- PtCuAl [P3m1, trigonal]: r2SCAN conventional cell volume 41.93 Å³, number of atoms in the cell 3
- Ba8SiGe3O16 [Pm, monoclinic]: r2SCAN unit-cell volume 467.6 Å³, number of formula units Z 1
- BaMoS4 [I4_1/a, tetragonal]: HSE06 unit cell volume (Z = 4) 687.2 Å³, volume per atom 28.63 Å³
- CaTaNbRu3 [I4/mmm, tetragonal]: PBEsol cell volume 403.3 Å³, number of formula units Z 4
- YTi2Rh3 [P4/mmm]: PBEsol volume of the unit cell 96.54 Å³, number of atoms in the cell 6
- Ca3PbS4 [P4/mmm]: r2SCAN cell volume V 193.0 Å³, number of atoms in the cell 8
- gallium antimonide [Fm-3m, cubic]: PBEsol volume of the conventional unit cell (8 atoms) 184.9 Å³, volume per atom 23.11 Å³
- MnFeSi5 [P2/m]: r2SCAN unit-cell volume 183.8 Å³, number of formula units Z 2, volume per atom 13.13 Å³
- P4O4Te2 [I-4, tetragonal]: r2SCAN+rVV10 unit cell volume 439.6 Å³, number of formula units Z 2
- Al4TiO8 [C2/m, monoclinic]: PBEsol cell volume V 265.5 Å³, number of atoms in the cell 26
- TiCo2Ni [Cmmm, orthorhombic]: EAM (force field) unit cell volume 99.96 Å³, number of formula units Z 2, volume per atom 12.49 Å³
- CsIn3O5 [Pmmm, orthorhombic]: r2SCAN unit cell volume 143.1 Å³, number of formula units Z 1
- CaPbS2 [Fd-3m]: r2SCAN+rVV10 unit cell volume 1581 Å³, number of formula units Z 16
- Al5As2P3 [R3m]: PET-MAD-S 1.6 (machine-learned potential) volume of the conventional unit cell (hexagonal axes, 30 atoms) 643.7 Å³, volume per atom 21.46 Å³
- IGZO [R3m, rhombohedral]: PET-OMat-S (machine-learned potential) volume of the conventional unit cell (hexagonal axes) 255.7 Å³, number of formula units Z 3, volume per atom 12.18 Å³
- Ti3AlO [Pm-3m, cubic]: r2SCAN unit cell volume 69.25 Å³, number of atoms in the cell 5